Calculated properties

Sr$_6$Ni$_2$Ag (Immm) by r2SCAN meta-GGA → average volume per atom 35 Å^3/atom
Gd2LuSbO7 (Imma) by r2SCAN meta-GGA → O 2p orbital occupancy per atom 5.0, centroid of the occupied O 2p PDOS (E$_{VBM}$ = 0) -2.62 eV
Na$_2$Mg$_5$(PO$_4$)$_4$ (P$\bar{1}$) by r2SCAN meta-GGA → second-order elastic constant C$_{11}$ 171 GPa, second-order elastic constant C$_{12}$ 49.4 GPa, second-order elastic constant C$_{13}$ 45.2 GPa, second-order elastic constant C$_{22}$ 187 GPa, second-order elastic constant C$_{23}$ 53.0 GPa, second-order elastic constant C$_{33}$ 160 GPa
cadmium telluride (CdTe) (Pmmn) by r2SCAN meta-GGA → wavenumber of the lowest-lying optical phonon at the Brillouin zone centre (negative if imaginary) 22.62 1/cm, lattice thermal conductivity (κ$_{xx}$ + κ$_{yy}$ + κ$_{zz}$)/3 at 300 K 1.084 W/(m·K), isotropic average of the lattice thermal conductivity tensor at 300 K in the absence of isotopic disorder 1.090 W/(m·K); vs measured: CdTe (F-43m): thermal conductivity 6.3 W/(m K)